{"compound": "TiWS4", "space_group": "Cm", "method": "r²SCAN+rVV10", "enthalpy of formation [eV/atom]": -1.16}
{"compound": "SnMoS₄", "space_group": "No. 10", "method": "LDA", "enthalpy of formation [eV/atom]": -0.56}
{"compound": "Y₂TcO₅", "space_group": "No. 87", "method": "r²SCAN", "enthalpy of formation [eV/atom]": -3.03}
{"compound": "EuFe₂Al₈", "space_group": "No. 55", "method": "r²SCAN", "enthalpy of formation [eV/atom]": -0.32}